| Compound | Symmetry | Theory | Result |
|---|---|---|---|
| C6H12N2O4Pd | No. 2 | r2SCAN+rVV10 | dNN(N–H) 1.03 Å; dNN(H–C) 1.09 Å; dNN(C–O) 1.23 Å; dNN(Pd–O) 2.03 Å |
| C13H21NO2S2 | No. 4 | r2SCAN+rVV10 | dNN(H–O) 0.98 Å; dNN(H–N) 1.02 Å; dNN(C–H) 1.08 Å; shortest C–C bond length 1.37 Å; dNN(O–S) 1.52 Å; dNN(C–S) 1.72 Å |
| Ra2OsO6 | Fm-3m | DFT-r2SCAN | dNN(Os–O) 1.85 Å; dNN(Ra–O) 2.98 Å |
| Cu5AuAl2 | No. 55 | DFT-r2SCAN | shortest Cu–Cu bond length 2.54 Å; dNN(Cu–Al) 2.55 Å; dNN(Cu–Au) 2.65 Å |
| Ba2Cu2CrF12 | P-1 | r2SCAN+U | dNN(Cr–F) 1.80 Å; dNN(Cu–F) 1.86 Å; dNN(Ba–F) 2.71 Å |
| HfNbSe4 | No. 10 | r2SCAN+rVV10 | dNN(Nb–Se) 2.61 Å; dNN(Hf–Se) 2.65 Å |
| C14H14Cl4O | No. 2 | r2SCAN+rVV10 | dNN(C–H) 1.09 Å; dNN(C–O) 1.22 Å; shortest C–C bond length 1.51 Å; dNN(C–Cl) 1.78 Å |
| BaSrHg2Pb2 | P3m1 | DFT-r2SCAN | dNN(Hg–Pb) 3.01 Å; dNN(Sr–Hg) 3.35 Å; dNN(Ba–Pb) 3.51 Å |